Calculated properties

At the r2SCAN+rVV10 level, (C4H4N2)(C6H2O2F4) in P-1 shows a unit cell volume of 239.3 Å³, a number of formula units Z of 1 and a volume per atom of 9.970 Å³.
According to DFT-r2SCAN, Cd2 Mg4 Te1 Y2 in I4/mmm has a unit cell volume of 435.4 Å³ and a number of atoms in the cell of 18.
At the DFT-r2SCAN level, Ba1 O6 Pb1 Te1 in P312 shows a unit cell volume (Z = 1) of 149.9 Å³ and a volume per atom of 16.66 Å³.
At the r2SCAN+U level, Ga1 O4 V1 in C2221 shows a unit cell volume (24 atoms) of 435.6 Å³ and a volume per atom of 18.15 Å³.
At the PBEsol+D3(BJ) level, Al1 B1 P2 in P3m1 shows a unit cell volume (Z = 1) of 61.50 Å³ and a volume per atom of 15.37 Å³.
At the DFT-PBEsol level, Cs1 O2 P1 S1 in Immm shows a unit cell volume (20 atoms) of 498.9 Å³.
At the r2SCAN+rVV10 level, C22H20B2F8N4 in P-1 shows a unit cell volume (Z = 1) of 516.3 Å³.
At the DFT-r2SCAN level, Co3Pd in P63/mmc shows a unit cell volume (Z = 2) of 95.28 Å³.